First-principles data

Ca2Rh2Zn [Immm] by PBEsol -> conventional cell volume (10 atoms) 196.1 Å³
Ru₄Mo₃ [R3̄m, #166] by PBEsol -> unit cell volume (hexagonal axes, 21 atoms) 298.9 Å³, volume per atom 14.23 Å³
LuCo4Au [F-43m] by PBEsol -> unit cell volume 319.9 Å³, number of formula units Z 4, volume per atom 13.33 Å³
ordered TaSi₀.₅Ge₁.₅ [Amm2, #38] by HSE06 -> unit cell volume 187.6 Å³, number of atoms in the cell 12
YMo2W2Cu3O12 [C2/m] by r²SCAN -> volume of the unit cell 438.2 Å³, number of atoms in the cell 40
PtAl₂ [P4/mmm, #123] by PET-MAD-S 1.6 (machine-learned potential) -> volume of the unit cell 52.41 Å³, number of atoms in the cell 3
Cd₄Se₃Te [Cm, #8] by PET-MAD-S 1.6 (machine-learned potential) -> conventional cell volume 486.6 Å³, number of formula units Z 2
ordered Mg₀.₂Cd₀.₄Zn₀.₄O [R3m, #160] by HSE06 -> unit cell volume (hexagonal axes, 30 atoms) 406.5 Å³
Cu2WO6 [P1] by r²SCAN -> volume of the unit cell (18 atoms) 219.1 Å³
CrPSe₃ [P1̄, #2] by r2SCAN+rVV10 -> volume of the unit cell (Z = 4) 443.2 Å³
AlAsO4 [Cmcm] by HSE06 -> unit cell volume (24 atoms) 252.7 Å³
NiF₃ [R3̄, #148] by PBEsol -> volume of the conventional unit cell (hexagonal axes, Z = 6) 256.3 Å³
Lu2SeO5 [Aem2] by rVV10 -> unit cell volume (64 atoms) 904.6 Å³, volume per atom 14.13 Å³
β-MgSO₄ by r²SCAN -> cell volume (24 atoms) 272.9 Å³
RhSn₂ [Pnma, #62] by PBEsol -> cell volume V (12 atoms) 236.9 Å³, volume per atom 19.75 Å³
TiV₃ [Fm3̄m, #225] by HSE06 -> unit cell volume 223.0 Å³, number of formula units Z 4
Ga₃Sn₅ [Pmmm, #47] by PBEsol (remark: doubtful: it relaxed to a cell whose proportions differ from the given one's by over 8%) -> cell volume 186.2 Å³, number of atoms in the cell 8, volume per atom 23.28 Å³
RbNaSe [P4/nmm, #129] by HSE06 -> conventional cell volume 187.6 Å³, number of atoms in the cell 6
LiOsCl6 [C2/m] by r2SCAN+rVV10 -> conventional cell volume (16 atoms) 365.6 Å³
Mg3CdO4 [Pm-3m] by PBEsol -> unit cell volume (8 atoms) 84.92 Å³
CsNaSn2Sb2 [P3m1] by r2SCAN+rVV10 -> conventional cell volume 214.6 Å³, number of formula units Z 1
BaCrO₂ [Cmcm, #63] by r²SCAN -> unit cell volume 269.3 Å³, number of formula units Z 4
fluorite-type LaH2 [Fm-3m] by vdW-DF2 -> volume of the conventional unit cell 192.5 Å³, number of formula units Z 4
Ru₂Al₃ [P3̄m1, #164] by PBEsol -> volume of the unit cell 76.20 Å³, number of formula units Z 1, volume per atom 15.24 Å³
ordered Ca₃Sn₀.₅Ge₀.₅O [P4/mmm, #123] by SevenNet-l3i5 (machine-learned potential) -> conventional cell volume (10 atoms) 220.6 Å³
Au [I4/mmm] by PBEsol -> unit cell volume (2 atoms) 34.83 Å³
MnP-type FeAs [Pnma, #62] by r²SCAN -> unit cell volume 112.1 Å³, number of atoms in the cell 8, volume per atom 14.01 Å³
cubic SrTiO₃ by PBEsol -> volume of the unit cell (Z = 1) 59.33 Å³, volume per atom 11.87 Å³
Cu₅Sn₄ [C2/m, #12] by r²SCAN -> cell volume V 631.4 Å³, number of formula units Z 4
K₂Ca₂BiAs [P4mm, #99] by PBEsol -> volume of the conventional unit cell (Z = 1) 216.1 Å³
Ta₂MoN₅ [Cmcm, #63] by r2SCAN+rVV10 -> conventional cell volume 399.4 Å³, number of formula units Z 4, volume per atom 12.48 Å³
Mn [I4̄3m, #217] by r²SCAN -> conventional cell volume (58 atoms) 829.4 Å³, volume per atom 14.30 Å³